{"compound": "triclinic MgMo₂O₂(PO₄)₂", "space_group": "P1", "method": "r²SCAN+U", "magnetic moment per formula unit [μB]": 0.00}
{"compound": "AuGaO2", "space_group": "R-3m", "method": "HSEsol", "magnetic moment per formula unit [μB]": 0.00}
{"compound": "Fe3Co2Mn", "space_group": "P4/mmm", "method": "revPBE", "remark": "another spin order may be lower", "magnetic moment per formula unit [μB]": 12.61}
{"compound": "tetragonal Nb₈Co₂PdSb₄", "space_group": "I4̄2m", "method": "PBE", "magnetic moment per formula unit [μB]": 0.00}
{"compound": "cubic Mn₂CoZn", "space_group": "F4̄3m", "method": "r2SCAN", "remark": "not the ground state", "magnetic moment per formula unit [μB]": 8.32}
{"compound": "cubic Ba₂OsInO₆", "space_group": "Fm3̄m", "method": "LDA", "remark": "not the ground state", "magnetic moment per formula unit [μB]": 2.57}
{"compound": "orthorhombic Cs₂Pd₃Te₄", "space_group": "Fmmm", "method": "HSE06", "magnetic moment per formula unit [μB]": 0.00}
{"compound": "trigonal Ce₂ZrO₆", "space_group": "P3̄m1", "method": "r²SCAN+rVV10", "magnetic moment per formula unit [μB]": 0.00}
{"compound": "triclinic Na₂CoP₂O₇", "space_group": "P1̄", "method": "r2SCAN", "magnetic moment per formula unit [μB]": 0.00}
{"compound": "hexagonal HfBeSi", "space_group": "P6₃/mmc", "method": "r2SCAN", "magnetic moment per formula unit [μB]": 0.00}
{"compound": "ZrTaCo2H6", "space_group": "Amm2", "method": "r2SCAN", "magnetic moment per formula unit [μB]": 0.00}
{"compound": "orthorhombic KSc₂F₇", "space_group": "Cmmm", "method": "r2SCAN", "magnetic moment per formula unit [μB]": 0.00}